Within r²SCAN, MnPt5Ge [P4/mmm] is found to have a spectral extent of optical hyperbolicity of 0.00 eV and a ⟨ε2^inter⟩ (800–2500 nm) of 29.

Al3LaPd [I4mm, tetragonal] was studied in r²SCAN, where its spectral extent of optical hyperbolicity equals 0.00 eV and its ⟨ε2^inter⟩ (800–2500 nm) equals 37.

AlMg6Sn [Amm2, orthorhombic] was studied in r²SCAN, where its spectral extent of optical hyperbolicity equals 0.00 eV and its ⟨ε2^inter⟩ (800–2500 nm) equals 81.

Within r²SCAN, Sr2IrSi3 [Fmmm] is found to have a spectral extent of optical hyperbolicity of 0.04 eV and a ⟨ε2^inter⟩ (800–2500 nm) of 28.

Ga4Sn [I4/mmm] was studied in r²SCAN, where its spectral extent of optical hyperbolicity equals 0.00 eV and its ⟨ε2^inter⟩ (800–2500 nm) equals 96.

Within r2SCAN+rVV10, AuBa4Ga [P4/mmm, tetragonal] is found to have a spectral extent of optical hyperbolicity of 0.00 eV and a ⟨ε2^inter⟩ (800–2500 nm) of 26.

ordered Ba0.5Ca0.5Pt5 [Pmmm, orthorhombic] was studied in r²SCAN, where its spectral extent of optical hyperbolicity equals 0.00 eV and its ⟨ε2^inter⟩ (800–2500 nm) equals 49.

Within r²SCAN, Ag3Sc2Y3 [Immm, orthorhombic] is found to have a spectral extent of optical hyperbolicity of 0.00 eV and a ⟨ε2^inter⟩ (800–2500 nm) of 36.

LaPdZn4 [Pmma, orthorhombic] was studied in r²SCAN, where its spectral extent of optical hyperbolicity equals 0.00 eV and its ⟨ε2^inter⟩ (800–2500 nm) equals 40.

Ge4Pd3Y2Zn [P-4m2, tetragonal] was studied in r²SCAN, where its spectral extent of optical hyperbolicity equals 0.00 eV and its ⟨ε2^inter⟩ (800–2500 nm) equals 32.

Ag6ScY2 [C2/m, monoclinic] was studied in r²SCAN, where its spectral extent of optical hyperbolicity equals 0.00 eV and its ⟨ε2^inter⟩ (800–2500 nm) equals 31.

Within r²SCAN, Ag3AlIn4Sr2 [P-4m2, tetragonal] is found to have a spectral extent of optical hyperbolicity of 0.00 eV and a ⟨ε2^inter⟩ (800–2500 nm) of 32.

TbNiZn [P-62m] was studied in r²SCAN, where its spectral extent of optical hyperbolicity equals 0.00 eV and its ⟨ε2^inter⟩ (800–2500 nm) equals 44.

Within r²SCAN, Ca2Cu2Zn [Immm, orthorhombic] is found to have a spectral extent of optical hyperbolicity of 0.00 eV and a ⟨ε2^inter⟩ (800–2500 nm) of 37.

Sr3Pd3Ga8 [C2/m] was studied in r²SCAN, where its spectral extent of optical hyperbolicity equals 0.00 eV and its ⟨ε2^inter⟩ (800–2500 nm) equals 48.

Within r²SCAN, ScY2Zn2 [Immm, orthorhombic] is found to have a spectral extent of optical hyperbolicity of 0.00 eV and a ⟨ε2^inter⟩ (800–2500 nm) of 30.